[HSE06+D3] C₁₀H₈N₂S₂ in P2₁/c, under 4 GPa pressure (remark: doubtful): average electron effective mass = 1.02 m_0
[r2SCAN] ZnMg₂SrGe in I4mm: average QTAIM charge of Sr = 1.36 e, average QTAIM charge of Mg = 1.37 e, average QTAIM charge of Zn = -1.74 e, average QTAIM charge of Ge = -2.36 e
[r2SCAN and r2SCAN+rVV10] NdKGeS₄ in P2₁ (remark: signs depend on the cell's orientation): purely electronic Pockels coefficient r22 = -1.35 pm/V, purely electronic Pockels coefficient r32 = 0.60 pm/V, purely electronic Pockels coefficient r12 = 0.38 pm/V, purely electronic Pockels coefficient r52 = -0.06 pm/V, purely electronic Pockels coefficient r43 = 0.48 pm/V, purely electronic Pockels coefficient r61 = 0.40 pm/V
[r2SCAN+U] NiTe₄O₁₂ in P1: mean atomic volume = 12.3 Å3/atom
[r2SCAN+U] Mn₄LiO₈ in P2₁2₁2₁, calculated at 300 K: heat-carrier mean free path (median) = 110 nm, median group velocity of heat-carrying phonons = 4.0 km/s, median τ of heat-carrying phonons = 27 ps
[r2SCAN] ZrTc2 in P63/mmc: n(Zr 4d) per atom summed over filled states = 2.9, occupied Zr 4d band center relative to the Fermi level = -2.27 eV, n(Tc 4d) per atom summed over filled states = 6.1, occupied Tc 4d band center relative to the Fermi level = -2.75 eV
[r2SCAN+rVV10 shifted to the HSE06 gap] YEr₂K₃Se₆ in C2/m: refractive index at 589 nm normal to the ab plane = 2.30, index of refraction for a-polarized light (589 nm) = 2.45, index of refraction for b-polarized light (589 nm) = 2.45
[r2SCAN with HSE06 band edges] spinel Ga₂ZnO₄, V(Ga), growth conditions giving the lowest defect formation energy: formation energy E_f of the defect with charge +2 for a Fermi level at the top of the valence band = 4.14 eV, formation energy E_f of the defect with charge +1 for a Fermi level at the top of the valence band = 4.97 eV, formation energy E_f of the defect with charge -2 for a Fermi level at the top of the valence band = 9.43 eV, formation energy E_f of the defect with charge -3 for a Fermi level at the top of the valence band = 12.06 eV
[r2SCAN with HSE06 band edges] Tc₃Co on an a-HfO₂ substrate (remark: a learned potential made the glass; doubtful): p-type Schottky barrier height = 3.717 eV
[r2SCAN] Sc5NbRu6 in Immm: mean interband ε″ (800–2500 nm) = 15
[r2SCAN] HfGeO₄ in I4₁/amd: r2SCAN E_g w/o SOC = 5.06 eV
[r2SCAN+U+rVV10] TiKCl₄ in C2/c: conduction-band density-of-states effective mass = 3.5 m_0, conduction-band effective DOS at 300 K = 1.6e+20 cm⁻³, spacing of the two lowest conduction bands in the spin channel of the CBM = 0.01 eV, energy offset to the CBM of the other spin channel = 0.65 eV, m_h = 4.7 m_0, density-of-states mass m_d* for holes = 2.9 m_0